First-principles data

crystal & space group & theory & result \\
\hline
Mo1 O2 Sc1 & R-3m, #166 & MACE-MPA-0 (machine-learned potential) & cell volume V (hexagonal axes) 173.0 Å³; number of formula units Z 3 \\
Ni1 Pt6 Ta1 & Fmmm, #69 & r2SCAN & cell volume V (32 atoms) 479.0 Å³ \\
TiSiO4 & P21 & PBEsol & cell volume 246.4 Å³; number of atoms in the cell 12 \\
6H-BaRuO3 & - & r2SCAN & conventional cell volume 396.9 Å³; number of atoms in the cell 30 \\
Fe2Co3Sn & P4/nmm & r2SCAN & unit-cell volume (Z = 2) 152.4 Å³; volume per atom 12.70 Å³ \\
mackinawite (FeS) & P4/nmm & LDA & volume of the unit cell (Z = 2) 60.56 Å³; volume per atom 15.14 Å³ \\
Cu1 P2 Y1 & I-4m2, #119 & LDA & unit cell volume (8 atoms) 133.4 Å³ \\
Ge2 Mn2 Y1 & I4/mmm, #139 & PBEsol & unit cell volume (Z = 2) 161.2 Å³; volume per atom 16.12 Å³ \\